Calculations on a Li(100)/ZrPtGe(001) stack, fit 3 with r²SCAN+rVV10 yield a separation work of 2.44 J/m², a minimum atom–atom distance between film and substrate of 2.45 Å and a contact potential difference Φ(Li) − Φ(ZrPtGe) of -1.67 eV.

With r2SCAN meta-GGA, we obtain for monoclinic BiSrO3 a modulus of elasticity in shear of 55.6 GPa, an elastic modulus of 145 GPa, a Poisson's ratio σ of 0.30, a crystal density of 7.39 g/cm³, a B of 121 GPa and a universal anisotropy index (5G_V/GR + KV/KR − 6) of 0.20.

With r²SCAN with HSE06 band edges, we obtain for yttrium substituting for calcium (Y_{Ca}) in CaSe2O5 in Pbca (under the most favorable growth conditions for the defect) a ΔEf(q = +1) with the Fermi energy at the VBM of -1.85 eV, a ΔEf(q = 0) with the Fermi energy at the VBM of 0.77 eV, a ΔEf(q = -1) with the Fermi energy at the VBM of 4.73 eV, a ΔEf(q = -2) with the Fermi energy at the VBM of 8.44 eV and a ΔEf(q = -3) with the Fermi energy at the VBM of 11.89 eV.

With r2SCAN meta-GGA, we obtain for the magnesium iridium germanide Mg2Ir3Ge2 in R-3m a wavelength of the dip in R(λ) of 730 nm and a reflectance at the dip of 48 %.

With HSE06 hybrid DFT, we obtain for the rubidium titanium chloride Rb2TiCl4 in I4/mmm a computed bandgap energy of 2.60 eV.

Calculations on the zirconium zinc aluminum germanide Zr3ZnAl3Ge2 in P-62m with r2SCAN meta-GGA yield an unscreened intraband plasma energy of 2.73 eV, a lowest bare plasma energy over all polarisations of 2.27 eV, a lowest volume plasmon energy Ep of 16.92 eV, an absorptance averaged over the solar spectrum in the opaque limit of 46 %, a VLT (10 nm film) of 17 % and a width of the hyperbolic frequency range of 0.00 eV.

Calculations on the barium rhodium bismuth oxide BaRhBiO6 in P312 with GGA-PBEsol yield a magnetization M of 0.22 Bohr magnetons per atom.

Calculations on SnO2(100) covered by MnO(100), fit 2 with r²SCAN+rVV10 with HSE06 band edges yield a valence-band edge of MnO above that of SnO2 of 1.46 eV and a conduction-band edge of MnO above that of SnO2 of 1.62 eV.